Simulation summary

Cr$_2$O$_6$SbTl in No. 148 was studied in r2SCAN+rVV10, where its ρ equals 5.65 g/cm^3, its E$_{hull}$ (compound itself excluded from the hull) equals 68 meV/atom and its atomisation energy per atom equals 4.86 eV/atom.

Within r2SCAN, CsF$_5$Tl$_4$ in No. 82 is found to have a ρ of 7.48 g/cm^3 and an atomisation energy per atom of 3.39 eV/atom.

Experiment gives unstrained NbC (cubic, Fm-3m) a resistivity of 51 μΩ cm. niobium monocarbide in No. 187 (cell parameters taken from MoC) was studied in r2SCAN, where its ρ(300 K) equals 42.9 μΩ·cm.

GeSi$_3$ in No. 156 was studied in PBE, where its electron effective mass equals 0.29 m_e.

Within r2SCAN, Nb$_2$SnTi in No. 131 is found to have a maximum on-site magnetic moment of 0.72 μB, a saturation magnetization of 0.20 T, an absolute spin polarisation at the Fermi level of 12 % and a magnetic energy difference ΔE = E$_{other}$ − E$_{FM}$ (lowest-energy other order) of 8 meV per magnetic atom.

Within r2SCAN+U, Co$_2$O$_{11}$P$_3$ in No. 38 is found to have a ρ of 3.35 g/cm^3 and an electronic density of states at the Fermi level N(E$_F$) of 0.365 per eV per atom.

hexagonal niobium diboride (pressurized to 6 GPa) was studied in LDA (VWN)+SOC, where its DOS within ~0.2 eV of E$_F$ equals 0.334 states/eV per atom and its ⟨v$_F$⟩ equals 8.370 10⁵ m/s.

Within r2SCAN, Fe$_3$O$_6$Ti in No. 146 is found to have a calculated smallest valence-to-conduction band separation at the same k-point of 0.27 eV.

Within PBE+D3(BJ), a two-dimensional (2D) nanosheet of tin dioxide in No. 164 (1 layer thick) is found to have a cleaving energy of 0.32 J m-2.

Cu$_2$Li$_2$NaS$_3$ in No. 166 was studied in r2SCAN, for the best-conducting or the mean polarisation, where its energy of the first plasmon for the polarisation of highest conductivity or averaged over polarisations equals 1.88 eV.

AgAl$_2$Ti in No. 187 was studied in PBEsol, where its Debye temperature from elastic wave velocities equals 452.6 K.

SiSn in No. 186 (+0.75% equibiaxial strain in (0001)) was studied in LDA, where its volume equals 26.2 Å^3/atom.